Computed values

Calculations on La<sub>3</sub>BiThSbHO<sub>3</sub> (Pmm2, orthorhombic) with r2SCAN yield a magnetic moment of 0.00 μB/formula unit.